First-principles data

We ran vdW-DF-cx on PtPdTe₃ (R-3m) and found that its conventional cell volume (hexagonal axes, 30 atoms) is 704.1 Å³.
We ran r2SCAN-L on Zn₂Pt₃V (P4/mmm) and found that its unit cell volume (Z = 1) is 86.79 Å³.
When MgV₂O₈H₄ (C2) is calculated with r2SCAN+rVV10, the unit cell volume (30 atoms) is 289.2 Å³ and the volume per atom is 9.640 Å³.
We ran RPBE on CdSr₂Ge₂OS₆ (P-42₁m) and found that its unit cell volume (Z = 2) is 626.4 Å³ and its volume per atom is 26.10 Å³.
When TiZrC (C2/m) is calculated with r2SCAN, the volume of the conventional unit cell (Z = 4) is 182.9 Å³.
When IrNiSc₂ (Cmmm) is calculated with HSE06, the volume of the unit cell is 129.5 Å³ and the number of atoms in the cell is 8.
We ran r2SCAN+rVV10 on Sn₂MoHfSe₈ (C2/m) (remark: not the ground state) and found that its unit cell volume (Z = 2) is 600.8 Å³.
When Zn₂CdMgSe₄ (I-42m) is calculated with HSE06, the unit cell volume is 405.3 Å³ and the number of formula units Z is 2.
We ran PET-MAD-S 1.6 (machine-learned potential) on ZnBa₃ (P4/mmm) and found that its volume of the unit cell is 190.7 Å³ and its number of atoms in the cell is 4.
When MnAl2Si (P63/mmc) is calculated with r2SCAN, the unit cell volume (Z = 2) is 109.0 Å³.
We ran PBEsol on CrMnY₂O₆ (P-6m2) and found that its conventional cell volume (Z = 1) is 122.4 Å³.
When TiNbRuAl5 (P4/mmm) is calculated with PBEsol, the cell volume V (Z = 1) is 121.3 Å³.
When SnZrO₄ (P2/c) is calculated with r2SCAN, the volume of the unit cell is 146.8 Å³ and the number of formula units Z is 2.
We ran r2SCAN on SnTiO₄ (I-4m2) and found that its unit cell volume (12 atoms) is 152.2 Å³.
We ran r2SCAN on monoclinic RbTaO3 (C2/m) and found that its unit-cell volume is 667.2 Å³ and its number of atoms in the cell is 40.
When GaCdSbTe (Pmn2₁) is calculated with HSE06, the volume of the conventional unit cell is 255.2 Å³ and the number of atoms in the cell is 8.
We ran r2SCAN on TlSbO₃ (R-3) and found that its cell volume V (hexagonal axes) is 541.6 Å³ and its number of formula units Z is 6.
We ran r2SCAN on In₄K (I4/mmm) and found that its unit cell volume is 299.4 Å³ and its number of atoms in the cell is 10.
We ran MACE-MPA-0 (machine-learned potential) on Ni₂Pt₃CoFe₂ (Pmmm) and found that its volume of the unit cell (Z = 1) is 105.8 Å³.
When FePd₂Co (Cm) is calculated with PBE, the unit-cell volume is 109.0 Å³ and the number of formula units Z is 2.
We ran r2SCAN on Sc4RuCu2In (R-3m) and found that its unit cell volume (hexagonal axes) is 436.1 Å³ and its number of formula units Z is 3.
We ran r2SCAN on SrMo6S8 (R-3) and found that its unit cell volume (hexagonal axes, 45 atoms) is 873.0 Å³.
We ran r2SCAN on Sc₃PO₃ (P6₃/mmc) and found that its cell volume V (14 atoms) is 195.6 Å³.
We ran MACE-MPA-0 (machine-learned potential) on NbKS₂ (P6₃/mmc) and found that its cell volume V is 162.9 Å³ and its number of atoms in the cell is 8.
We ran r2SCAN+U on 2H-CoBaO₃ and found that its unit cell volume is 132.4 Å³ and its number of atoms in the cell is 10.
When InGa2P3 (P63mc) is calculated with r2SCAN+D4, the conventional cell volume (Z = 2) is 261.3 Å³ and the volume per atom is 21.78 Å³.
We ran r2SCAN+rVV10 on Ba₅Sb₃O (I4/mcm) and found that its unit cell volume (Z = 4) is 1325 Å³ and its volume per atom is 36.81 Å³.
We ran PBEsol on Na2Ni3P2Cl2 (C2/c) and found that its cell volume V (Z = 4) is 622.5 Å³ and its volume per atom is 17.29 Å³.
We ran SevenNet-0 (machine-learned potential) on In₃Ir (P4₂/mnm) and found that its volume of the conventional unit cell is 370.0 Å³ and its number of atoms in the cell is 16.
We ran PBEsol on NiCo₂Ir₃La₁₈ (P-1) and found that its unit-cell volume is 779.2 Å³ and its number of formula units Z is 1.
We ran SevenNet-l3i5 (machine-learned potential) on BaLaAl2O6 (P4/mmm) and found that its unit cell volume (10 atoms) is 117.7 Å³ and its volume per atom is 11.77 Å³.
We ran r2SCAN on CuY₂KS₄ (Cmcm) and found that its unit cell volume is 727.7 Å³, its number of formula units Z is 4 and its volume per atom is 22.74 Å³.